DFT (r2SCAN) predicts that Nb<sub>3</sub>PdTi<sub>4</sub> (space group Pmmm) has a ħω_p of 3.67 eV, an rms electron group velocity at E<sub>F</sub> of 2.57 ×10⁵ m/s, a ρ·λ of 10.2 ×10⁻¹⁶ Ω m², a min. plasma freq. of 2.84 eV, an ω<sub>p</sub>,max of 4.62 eV and a figure of merit ρλ along the optimal transport axis of 6.83 ×10⁻¹⁶ Ω m². DFT (r2SCAN) predicts that ErPd2Si2 (space group I4/mmm) has a ħω_p of 5.62 eV, an rms electron group velocity at E<sub>F</sub> of 6.99 ×10⁵ m/s, a ρ·λ of 11.1 ×10⁻¹⁶ Ω m², a min. plasma freq. of 4.79 eV, an ω<sub>p</sub>,max of 6.99 eV and a figure of merit ρλ along the optimal transport axis of 7.59 ×10⁻¹⁶ Ω m². DFT (r2SCAN) predicts that GaTaY (space group P4/nmm) has a ħω_p of 3.48 eV, an rms electron group velocity at E<sub>F</sub> of 5.42 ×10⁵ m/s, a ρ·λ of 23.5 ×10⁻¹⁶ Ω m², a min. plasma freq. of 0.86 eV, an ω<sub>p</sub>,max of 4.22 eV and a figure of merit ρλ along the optimal transport axis of 16.2 ×10⁻¹⁶ Ω m². DFT (r2SCAN) predicts that Co<sub>4</sub>Ge<sub>7</sub>Hf<sub>4</sub> (space group I4/mmm) has a ħω_p of 2.08 eV, an rms electron group velocity at E<sub>F</sub> of 2.22 ×10⁵ m/s, a ρ·λ of 28.5 ×10⁻¹⁶ Ω m², a min. plasma freq. of 1.61 eV, an ω<sub>p</sub>,max of 2.80 eV and a figure of merit ρλ along the optimal transport axis of 17.3 ×10⁻¹⁶ Ω m².